Simulation summary

Formula; Space group; Theory; Result
ZrNi2Zn3; Imm2; DFT-r2SCAN; "volume of the unit cell 165.1 Å³; number of formula units Z 2"
Zr3C; Immm; MACE-MPA-0 (machine-learned potential); unit cell volume (Z = 2) 151.8 Å³
Al2Si2O7; C2/m; DFT-r2SCAN; unit cell volume (22 atoms) 215.2 Å³
Sc2O2S; P63/mmc; r2SCAN+rVV10; "conventional cell volume 134.2 Å³; number of formula units Z 2; volume per atom 13.42 Å³"